At the r2SCAN+rVV10 with HSE06 band edges level, Cd-site In (InCd) in Cu2CdSnTeSe3 (Cm) (optimal growth conditions for forming the defect) shows a formation energy with Fermi level at valence band top (charge +1) of -0.10 eV and a formation energy with Fermi level at valence band top (charge 0) of 0.49 eV.
At the r2SCAN meta-GGA level, GaAlBi (P-1) shows a width of hyperbolic range of 0.00 eV and a mean interband ε2 from 800 to 2500 nm of 64.